{"formula": "Ga2CaN2", "sg": "R-3m", "xc": "an optimally tuned hybrid (PBE-based, with a spin-orbit correction)", "calculated energy difference ΔE_g between the smallest direct and fundamental band gaps using the optimally tuned (OT) hybrid [eV]": 0.00}
{"formula": "AlPbF5", "sg": "P2/c", "xc": "an optimally tuned hybrid (PBE-based, with a spin-orbit correction)", "calculated energy difference ΔE_g between the smallest direct and fundamental band gaps using the optimally tuned (OT) hybrid [eV]": 0.09}
{"formula": "Cs2Pt3Se4", "sg": "Fmmm", "xc": "an optimally tuned hybrid (PBE-based, with a spin-orbit correction)", "calculated energy difference ΔE_g between the smallest direct and fundamental band gaps using the optimally tuned (OT) hybrid [eV]": 0.16}
{"formula": "MgKP", "sg": "P4/nmm", "xc": "an optimally tuned hybrid (PBE-based)", "calculated energy difference ΔE_g between the smallest direct and fundamental band gaps using the optimally tuned (OT) hybrid [eV]": 0.04, "tuned amount of Fock exchange in the short range [%]": 28.4, "spread of the Wannier function used for tuning [Å²]": 2.95}
{"formula": "Sc2AgKO4", "sg": "P-3m1", "xc": "an optimally tuned hybrid (PBE-based, with a spin-orbit correction)", "calculated energy difference ΔE_g between the smallest direct and fundamental band gaps using the optimally tuned (OT) hybrid [eV]": 0.10}
{"formula": "AuBiBr6", "sg": "C2/c", "xc": "an optimally tuned hybrid (PBE-based, with a spin-orbit correction)", "calculated energy difference ΔE_g between the smallest direct and fundamental band gaps using the optimally tuned (OT) hybrid [eV]": 0.05}
{"formula": "orthorhombic BeSiN2", "sg": "Pna21", "xc": "an optimally tuned hybrid (PBE-based)", "calculated energy difference ΔE_g between the smallest direct and fundamental band gaps using the optimally tuned (OT) hybrid [eV]": 0.17, "tuned amount of Fock exchange in the short range [%]": 29.9, "spread of the Wannier function used for tuning [Å²]": 1.20}
{"formula": "Po3TeO9", "sg": "R-3", "xc": "an optimally tuned hybrid (PBE-based, with a spin-orbit correction)", "calculated energy difference ΔE_g between the smallest direct and fundamental band gaps using the optimally tuned (OT) hybrid [eV]": 0.10}
{"formula": "lanthanum oxytelluride", "sg": "I4/mmm", "xc": "an optimally tuned hybrid (PBE-based, with a spin-orbit correction)", "calculated energy difference ΔE_g between the smallest direct and fundamental band gaps using the optimally tuned (OT) hybrid [eV]": 0.17}
{"formula": "Rb7Au3W2O8", "sg": "P-3m1", "xc": "an optimally tuned hybrid (PBE-based, with a spin-orbit correction)", "calculated energy difference ΔE_g between the smallest direct and fundamental band gaps using the optimally tuned (OT) hybrid [eV]": 0.92}
{"formula": "Ba4SnS4F4", "sg": "I-42m", "xc": "an optimally tuned hybrid (PBE-based, with a spin-orbit correction)", "calculated energy difference ΔE_g between the smallest direct and fundamental band gaps using the optimally tuned (OT) hybrid [eV]": 0.00}
{"formula": "Al3NaP2Se2", "sg": "P-4m2", "xc": "an optimally tuned hybrid (PBE-based, with a spin-orbit correction)", "calculated energy difference ΔE_g between the smallest direct and fundamental band gaps using the optimally tuned (OT) hybrid [eV]": 0.00}
{"formula": "ScRhTe", "sg": "F-43m", "xc": "an optimally tuned hybrid (PBE-based, with a spin-orbit correction)", "calculated energy difference ΔE_g between the smallest direct and fundamental band gaps using the optimally tuned (OT) hybrid [eV]": 0.00}
{"formula": "La2OS2", "sg": "P2_1/c", "xc": "an optimally tuned hybrid (PBE-based, with a spin-orbit correction)", "calculated energy difference ΔE_g between the smallest direct and fundamental band gaps using the optimally tuned (OT) hybrid [eV]": 0.10}
{"formula": "GaBiO3", "sg": "R3c", "xc": "an optimally tuned hybrid (PBE-based, with a spin-orbit correction)", "calculated energy difference ΔE_g between the smallest direct and fundamental band gaps using the optimally tuned (OT) hybrid [eV]": 0.15}
{"formula": "BaMg2N2", "sg": "P-3m1", "xc": "an optimally tuned hybrid (PBE-based, with a spin-orbit correction)", "calculated energy difference ΔE_g between the smallest direct and fundamental band gaps using the optimally tuned (OT) hybrid [eV]": 0.34}
{"formula": "Hg2GeSe4", "sg": "I-4", "xc": "an optimally tuned hybrid (PBE-based, with a spin-orbit correction)", "calculated energy difference ΔE_g between the smallest direct and fundamental band gaps using the optimally tuned (OT) hybrid [eV]": 0.00}
{"formula": "Rb2O", "sg": "Pnma", "xc": "an optimally tuned hybrid (PBE-based, with a spin-orbit correction)", "calculated energy difference ΔE_g between the smallest direct and fundamental band gaps using the optimally tuned (OT) hybrid [eV]": 0.00}
{"formula": "bismuth triborate", "sg": "R-3", "xc": "an optimally tuned hybrid (PBE-based, with a spin-orbit correction)", "calculated energy difference ΔE_g between the smallest direct and fundamental band gaps using the optimally tuned (OT) hybrid [eV]": 0.05}
{"formula": "GaOCl", "sg": "Pca21", "xc": "an optimally tuned hybrid (PBE-based, with a spin-orbit correction)", "calculated energy difference ΔE_g between the smallest direct and fundamental band gaps using the optimally tuned (OT) hybrid [eV]": 0.00}
{"formula": "SnB2O3F2", "sg": "P31m", "xc": "an optimally tuned hybrid (PBE-based, with a spin-orbit correction)", "calculated energy difference ΔE_g between the smallest direct and fundamental band gaps using the optimally tuned (OT) hybrid [eV]": 0.21}
{"formula": "CdAgTlSe2", "sg": "P3m1", "xc": "an optimally tuned hybrid (PBE-based, with a spin-orbit correction)", "calculated energy difference ΔE_g between the smallest direct and fundamental band gaps using the optimally tuned (OT) hybrid [eV]": 0.05}
{"formula": "GaYGeO5", "sg": "Pbam", "xc": "an optimally tuned hybrid (PBE-based, with a spin-orbit correction)", "calculated energy difference ΔE_g between the smallest direct and fundamental band gaps using the optimally tuned (OT) hybrid [eV]": 0.01}